{"formula": "NaSrInBr4", "sg": "Imma", "xc": "r²SCAN + spin-orbit coupling", "hole-band spin splitting [meV]": 0.00, "valence-band spin-splitting coefficient α [eV Å]": 0.00, "spin splitting of the conduction band [meV]": 0.00, "linear spin-splitting coefficient of the conduction band [eV Å]": 0.00}
{"formula": "CoPt(001)/BaNb4O6(001) interface", "xc": "r²SCAN+rVV10", "work of interfacial separation [J/m²]": 1.99, "minimum distance across the interface d_min [Å]": 2.11, "ΔΦ (CoPt relative to BaNb4O6) [eV]": 1.39}